Computed values

- GeAs2S6 in #146: r²SCAN+rVV10 hole mass in the heaviest direction 3.00 mₑ, holes' distance to the next band at their edge 0.43 eV, holes' least distance to the next band, among the states near their edge 0.32 eV, distance from the holes' edge to the other spin's 0.00 eV